DFT results

Pt2Bi3Sb [No. 4] by r²SCAN+rVV10 → energy above hull 13 meV/atom, cohesive energy 4.11 eV/atom, states at Fermi level 0.23 per eV per atom, unenhanced Sommerfeld coefficient 3.30 mJ/(mol K²), density 12.74 g/cm³, formation energy with spin-orbit coupling -0.264 eV/atom